r2SCAN+rVV10 gives amorphous Zn-Ga-O (cation ratio Zn:Ga = 60:40) (remark: a learned potential made the glass) a Cahill-Pohl lower limit to the thermal conductivity at 300 K of 0.96 W/(m K), a Cahill-Pohl minimum thermal conductivity at high temperature of 1.1 W/(m K), a longitudinal wave velocity of 5.14 km s⁻¹ and a transverse sound velocity vt of 2.59 km s⁻¹.